Compound & Space group & Method & Result \\
\hline
Ba$_2$YInSe$_5$ & Cmc2$_1$, no. 36 & rev-vdW-DF2 & cell volume V (36 atoms) 1068 Å³ \\
Nb3WO8 & R3m & r2SCAN+D3(BJ) & conventional cell volume (hexagonal axes, Z = 3) 433.5 Å³ \\
CrP$_2$ & P6$_3$/mmc, no. 194 & PET-OMat-S (machine-learned potential) & unit cell volume 86.77 Å³; number of formula units Z 2 \\
Au$_2$ZnSiSe$_4$ & I$\bar{4}$, no. 82 & PBEsol & cell volume 372.6 Å³; number of formula units Z 2; volume per atom 23.29 Å³ \\
AlOCl & Pmmn, no. 59 & HSEsol & conventional cell volume 93.66 Å³; number of atoms in the cell 6 \\
Sr$_4$Ta$_4$O$_{13}$(O$_2$) & Cm, no. 8 & r2SCAN+rVV10 & unit cell volume (46 atoms) 617.3 Å³ \\
KNaCs$_2$Se$_2$ & P4mm, no. 99 & PBEsol & unit cell volume 230.7 Å³; number of atoms in the cell 6 \\
SeOF2 & P21/m & rVV10 & unit cell volume 125.7 Å³; number of formula units Z 2 \\
Cs$_3$Ge$_3$BrCl$_8$ & Cm, no. 8 & r2SCAN+rVV10 & unit cell volume 937.5 Å³; number of atoms in the cell 30; volume per atom 31.25 Å³ \\
NaErMo2O8 & I-4 & r2SCANh & volume of the unit cell 294.5 Å³; number of formula units Z 2; volume per atom 12.27 Å³ \\
YRhP & P63/mmc & PBE & conventional cell volume 112.3 Å³; number of atoms in the cell 6 \\
CsTi$_8$Ta$_8$C$_8$P$_4$Se$_8$ & P$\bar{6}$m2, no. 187 & r2SCAN & cell volume V (37 atoms) 662.3 Å³ \\
KMnF$_4$ & I$\bar{4}$, no. 82 & PBE & unit-cell volume (36 atoms) 623.2 Å³ \\
TiAgB & R3m, no. 160 & r2SCAN & volume of the unit cell (hexagonal axes) 236.5 Å³; number of formula units Z 6 \\
V2MoO8 & Cm & r2SCAN+rVV10 & unit-cell volume (Z = 2) 284.7 Å³; volume per atom 12.94 Å³ \\
CaPd$_7$Sb & P4/mmm, no. 123 & r2SCAN & volume of the conventional unit cell 310.7 Å³; number of formula units Z 2 \\
Ag$_7$NbS$_6$ & Pc, no. 7 & HSE06 & unit cell volume 619.1 Å³; number of atoms in the cell 28 \\
rock-salt TmN & - & r2SCAN & cell volume (8 atoms) 109.4 Å³; volume per atom 13.68 Å³ \\
MgIn2SeS2Te & P1 & r2SCAN & unit cell volume (7 atoms) 203.6 Å³; volume per atom 29.08 Å³ \\
MgSnF6 & R-3 & PET-OMat-S (machine-learned potential) & unit cell volume (hexagonal axes) 353.7 Å³; number of formula units Z 3 \\
InGa2As3 & Imm2 & PET-OMAD-S (machine-learned potential) & volume of the unit cell (Z = 2) 293.5 Å³ \\
Ga$_4$Se$_3$S & P3m1, no. 156 & PET-OMat-S+D3(BJ) (machine-learned potential) & unit-cell volume 190.5 Å³; number of atoms in the cell 8 \\
RbAlS$_2$ & C2/c, no. 15 & r2SCAN-L & cell volume V 444.2 Å³; number of atoms in the cell 16 \\
xenotime HoPO$_4$ & - & optB88-vdW & cell volume V 286.8 Å³; number of formula units Z 4 \\
SrPdRhGe$_2$ & I$\bar{4}$m2, no. 119 & PBEsol & unit cell volume 188.9 Å³; number of formula units Z 2 \\
Mg$_2$Zn$_5$S$_5$Se$_2$ & Cm, no. 8 & r2SCAN & volume of the conventional unit cell (28 atoms) 595.5 Å³ \\
alpha-Zn$_2$V$_2$O$_7$ & - & r2SCAN & unit-cell volume (44 atoms) 579.5 Å³; volume per atom 13.17 Å³ \\
WSTe & Pm, no. 6 & PBE+D3(BJ) & unit cell volume (12 atoms) 256.1 Å³ \\
foordite Nb$_2$SnO$_6$ & - & r2SCAN & volume of the unit cell 468.9 Å³; number of atoms in the cell 36 \\
Ag$_3$CoF$_6$ & C2/m, no. 12 & r2SCAN+U & unit-cell volume (20 atoms) 300.8 Å³ \\
monoclinic Ni$_4$B$_3$ & - & PBE & unit cell volume (28 atoms) 239.7 Å³ \\
Hf$_3$TiB$_8$ & P6/mmm, no. 191 & PET-OMAD-S (machine-learned potential) & cell volume 113.2 Å³; number of formula units Z 1; volume per atom 9.435 Å³ \\